compound  symmetry  system  theory  remark  result  experiment
monoclinic AgNiS4  P2/c, monoclinic  -  r2SCAN  -  states at the Fermi level per eV per atom of its element (Ag 4d) 0.31; states at the Fermi level per eV per atom of its element (Ni 3d) 1.17; states at the Fermi level per eV per atom of its element (S 3p) 0.63  -
C14H6Cl2F4N6  P21/c  -  r2SCAN+rVV10 shifted to the HSE06 gap  -  refractive index at long wavelengths 2.01; electronic permittivity 4.05; refractive index at 589 nm 2.35; birefringence at long wavelengths 0.619; birefringence at 589 nm 1.045; onset of direct absorption at 1 per μm 2.66 eV  -
C16H14N2OS2  C2  -  r2SCAN+rVV10  -  electrons per atom (filled shells, C 2p) 2.8; band centre from the valence band top (filled shells, C 2p) -4.88 eV; electrons per atom (filled shells, H 1s) 0.7; band centre from the valence band top (filled shells, H 1s) -5.40 eV; electrons per atom (filled shells, O 2p) 4.6; band centre from the valence band top (filled shells, O 2p) -3.47 eV  -
trigonal Cd5ZnSe2Te4  P3m1, trigonal  -  SCAN+rVV10  -  formation energy -0.50 eV per atom  -
monoclinic LiAc2BiO6  P2_1/c, monoclinic  -  r2SCAN  -  field gradient Vzz (Li) -0.025 ×10²¹ V/m²; field gradient's asymmetry (Li) 0.59; quadrupole coupling size (Li) 0.024 MHz; highest NQR line (Li) 0.013 MHz; field gradient Vzz (Bi) -3.61 ×10²¹ V/m²; field gradient's asymmetry (Bi) 0.93  -
Si  -  lithium-platinum pair (Li_i–Pt_Si)  HSE06  -  transition level above valence band (+1/0) 0.48 eV; transition level below conduction band (+1/0) 0.66 eV; transition level above valence band (0/-1) 0.87 eV; transition level below conduction band (0/-1) 0.27 eV  -
B2 YIr  -  -  r2SCAN  -  interband ε2 (0.5 eV) 160; interband ε2 (0.75 eV) 88; interband ε2 (1 eV) 48; interband ε2 (1.25 eV) 31; interband ε2 (1.5 eV) 20; interband ε2 (2 eV) 9.5  -
tetragonal Sr2CaMg  P4mm, tetragonal  (101) surface, Ca-terminated, with Sr beneath and, on the other side, Mg-terminated, with Sr beneath  r2SCAN  -  mean surface energy 0.51 J/m²; mean tensile surface stress averaged over directions 0.1 N/m  -
monoclinic BaYF5  C2/c, monoclinic  -  r2SCAN  -  nearest neighbours (Y–F) 2.13 Å; nearest neighbours (Ba–F) 2.54 Å  -
monoclinic Rb2LiTlI4  P2/m, monoclinic  -  LDA  -  computed smallest direct gap 3.069 eV  -
orthorhombic Ho2NiSn6  Cmmm, orthorhombic  -  r2SCAN  -  phonon energy below which half of the resistivity at 77 K lies 12 meV  -
cubic Ni3Au  Pm-3m, cubic  -  PBEsol  -  elastic constant C12 176.8 GPa; elastic constant C44 110.8 GPa; largest spin moment on one atom 0.529 μB; Poisson's ratio (Hill average) 0.331; longitudinal speed of sound in a polycrystal 4.959 km/s; transverse speed of sound in a polycrystal 2.493 km/s  -
C20H26N4O6S2  P-1  -  r2SCAN  -  r2SCAN gap without the coupling 2.28 eV  -
trigonal Pb2Bi2Se5  P-3m1, trigonal  -  HSE06 + SOC  -  undoped conductivity over relaxation time (300 K) 0.0020 ×10¹⁸ per Ω m s; undoped conductivity over relaxation time (600 K) 0.13 ×10¹⁸ per Ω m s; undoped conductivity over relaxation time (900 K) 0.73 ×10¹⁸ per Ω m s  -
Cd4TeSe2S  I-42m  -  GW (G0W0@r2SCAN)  -  computed least direct gap 1.77 eV; quasiparticle weight at valence top 0.77; quasiparticle weight at conduction bottom 0.80; computed band gap with spin-orbit coupling 1.65 eV; computed least direct gap with spin-orbit coupling 1.65 eV  -
orthorhombic BaSrMgSbP  Cmc2_1, orthorhombic  -  r2SCAN+rVV10  -  bulk over shear modulus 1.63; longitudinal sound speed 4.17 km/s; transverse sound speed 2.42 km/s; mean sound speed 2.69 km/s; Debye temperature 252 K; minimum lattice thermal conductivity 0.50 W/(m K)  -
monoclinic K2Ag2MgBr6  C2/m, monoclinic  -  r2SCAN+rVV10  -  computed band gap 2.64 eV  -
Ge  -  r2SCAN-optimized structure  PBE0  -  computed band gap 1.32 eV  -
trigonal PtAgBi2  P-3m1, trigonal  (10-10) surface  r2SCAN  -  surface energy 0.63 J/m²  -
Fm-3m TaN(100) on P-62m CaAgAs(10-10)  -  -  r2SCAN+rVV10  this method failed a lab check: work of separation  work of separation 1.51 J/m²  -
rhombohedral Ti3NbS6  R-3, rhombohedral  -  r2SCAN  metallic, and in good metals electrons carry most of the heat  bulk over shear modulus 1.48; longitudinal sound speed 6.23 km/s; transverse sound speed 3.71 km/s; mean sound speed 4.11 km/s; Debye temperature 466 K; minimum lattice thermal conductivity 1.1 W/(m K)  -
monoclinic La4Al6O15  C2/c, monoclinic  (100) surface  r2SCAN  -  surface energy 1.13 J/m²  -
LaYPdCu  F-43m  -  r2SCAN  -  formation energy -0.47 eV per atom  -
tetragonal Sr2Ir3AgSb4  P-4m2, tetragonal  Mössbauer signal from 121Sb nuclei  r2SCAN  -  mean isomer shift against InSb 1.73 mm/s  -
tetragonal NbO2  I4_1/amd, tetragonal  -  HSE06  -  computed band gap 0.00 eV  NbO2 (I41/a): band gap 0.88 eV
spessartine (Mn3Al2Si3O12)  -  600 K  r2SCAN+U  -  median free path (heat carriers) 15 nm; median speed (heat carriers) 4.0 km/s; median lifetime (heat carriers) 3.2 ps  -
monoclinic Ga3AsTe3  Cm, monoclinic  -  r2SCAN+rVV10  -  states at the Fermi level 0.006 per eV per atom  -
Mg4Ag  R-3m  -  r2SCAN  -  mean Bader charge (Mg) 0.43 e; mean Bader charge (Ag) -1.73 e  -
AgYTe2  I-42d  -  PBEsol  -  bulk modulus 41 GPa  -
FeF4  P21/c  -  r2SCAN+U+rVV10  -  field gradient Vzz (Fe) -3.44 ×10²¹ V/m²; field gradient's asymmetry (Fe) 0.14  -
monoclinic Ag5S2F2  C2/m, monoclinic  -  r2SCAN  -  interband ε2 (0.5 eV) 10; interband ε2 (0.75 eV) 17; interband ε2 (1 eV) 5.4; interband ε2 (1.25 eV) 2.2; interband ε2 (1.5 eV) 2.7; interband ε2 (2 eV) 1.5  -
KMnO2  P21/m  -  r2SCAN+U  -  mean electron effective mass 2.00 electron masses  -